Simulation summary

Crystal & Space group & Functional & Result \\
\hline
Sn2Cr2S5 & P-1, #2 & r2SCAN+rVV10 & volume of the conventional unit cell 372.2 Å³; number of formula units Z 2 \\
AuSb4P5 & P1, #1 & r2SCAN+rVV10 & volume of the conventional unit cell (Z = 8) 1979 Å³ \\